Fe3Si (Fm-3m), Mn substituting for Fe (next to 4 Fe and 4 Si), 16.7% Mn | HSE06 | maximum local spin moment 3.759 μ_B
SrVF6 (R-3m), +2% biaxial strain in the (11-20) plane | r²SCANh | maximum local spin moment 0.833 μ_B | E_strained − E_unstrained -0.033 meV atom⁻¹ | direction-averaged in-plane stress σ_ip (positive for tension) 0.984 GPa